DFT results

Q: What does r2SCAN+SOC give for electrons in Ca3ZnO4 (space group Cmmm)?
A: The Seebeck coefficient at 900 K (doping 1e+18 per cm³) is -510 μV/K, the Seebeck coefficient at 900 K (doping 1e+19 per cm³) is -314 μV/K and the Seebeck coefficient at 900 K (doping 1e+20 per cm³) is -138 μV/K.

Q: What does r2SCAN+SOC give for CB electrons in SnPtSe<sub>4</sub> (space group P2/m) (remark: The undoped crystal's own electrons and holes change the coefficient by 10 μV/K or more up to 10¹⁸ per cm³ at 600 K and up to 10¹⁹ at 900 K, and the second set's often at heavier doping and lower temperature too. Those values hang on the gap, and on giving electrons and holes the same relaxation time. r2SCAN usually makes a gap too narrow. HSE06 gives these bands a gap of 0.86 eV)?
A: The Seebeck coefficient at 900 K (doping 1e+18 per cm³) is -43 μV/K, the Seebeck coefficient at 900 K (doping 1e+19 per cm³) is -248 μV/K, the Seebeck coefficient at 900 K (doping 1e+20 per cm³) is -345 μV/K and the Seebeck coefficient at 900 K (doping 1e+21 per cm³) is -162 μV/K.

Q: What does r2SCAN+SOC give for CB electrons in ThK<sub>2</sub>F<sub>6</sub> (space group P-62m) (remark: The electrons are so heavy that they may hop rather than move in bands, which the calculation assumes)?
A: The Seebeck coefficient at 900 K (doping 1e+18 per cm³) is -858 μV/K, the Seebeck coefficient at 900 K (doping 1e+19 per cm³) is -659 μV/K, the Seebeck coefficient at 900 K (doping 1e+20 per cm³) is -461 μV/K and the Seebeck coefficient at 900 K (doping 1e+21 per cm³) is -263 μV/K.

Task: estimate the r2SCAN+SOC result for hole carriers in brannerite-type magnesium metavanadate (space group C2/m).
Answer: Seebeck coefficient at 900 K (doping 1e+18 per cm³) 836 μV/K, Seebeck coefficient at 900 K (doping 1e+19 per cm³) 637 μV/K, Seebeck coefficient at 900 K (doping 1e+20 per cm³) 439 μV/K and Seebeck coefficient at 900 K (doping 1e+21 per cm³) 242 μV/K